Calculated properties

Q: What does r²SCAN give for a-Si$_{0.9}$Al$_{0.1}$O$_{1.95}$/GaN (remark: a learned potential made the glass)?
A: The mass density of the insulator is 2.26 g/cm^3 and the optical dielectric constant of the insulator is 2.16.

Task: estimate the r²SCAN result for a-Al$_{0.5}$Hf$_{0.5}$O$_{1.07}$N$_{0.46}$/GaN (remark: a learned potential made the glass).
Answer: mass density of the insulator 6.771 g/cm^3 and optical dielectric constant of the insulator 4.158

Task: estimate the r²SCAN result for amorphous Ta0.9La0.1O1.75N0.44 on 4H-SiC (remark: a learned potential made the glass).
Answer: mass density of the insulator 7.367 g/cm^3 and optical dielectric constant of the insulator 4.540

Task: estimate the r²SCAN result for amorphous Al2Hf2O7 on InGaAs2 (remark: a learned potential made the glass; this method failed its lab check).
Answer: mass density of the insulator 6.537 g/cm^3 and optical dielectric constant of the insulator 3.517